[r2SCAN with HSE06 band edges] olivine-type Mg₂SnS₄, H in an interstitial position, under the most favorable growth conditions for the defect: formation energy with Fermi level at valence band top (charge +1) = -0.41 eV, formation energy with Fermi level at valence band top (charge -1) = 4.05 eV, formation energy with Fermi level at valence band top (charge -2) = 7.60 eV, formation energy with Fermi level at valence band top (charge -3) = 10.89 eV
[r2SCAN+D3(BJ)] ScICl [No. 1], (001) biaxial strain, ε = +1.5%: energy relative to the unstrained cell = 4.121 meV/atom, mean in-plane stress, positive in tension = 0.660 GPa
[r2SCAN] Sc₂SnSe [No. 59]: plasma frequency = 2.57 eV, rms Fermi velocity = 4.68 ×10⁵ m/s, resistivity times mean free path = 37.9 ×10⁻¹⁶ Ω m², lowest plasma frequency = 1.75 eV, highest plasma frequency = 2.98 eV, resistivity times mean free path along best axis = 27.5 ×10⁻¹⁶ Ω m²
[r2SCAN+rVV10] AuCN [P6mm]: distance to the next valence band = 1.78 eV